## MnCo2Ni in P4mm
PBE results
remark: doubtful; another spin order may be lower
total spin moment: 4.99 μB per formula unit

## K<sub>2</sub>Na<sub>2</sub>O<sub>5</sub>Te in C2, no. 5
r2SCAN+rVV10 results
total spin moment: 0.00 μB per formula unit

## Fe<sub>16</sub>Ge<sub>7</sub>NaO<sub>32</sub> in R3m, no. 160
r2SCAN+U results
total spin moment: 0.00 μB per formula unit

## Ba<sub>5</sub>Ca<sub>2</sub>Sr in Cmcm, no. 63
r²SCAN results
total spin moment: 0.00 μB per formula unit